With r2SCAN+U, we obtain for Ti(SO3)2 in P21/c (at 300 K) a ρc_v of 2.16 MJ/(m³ K).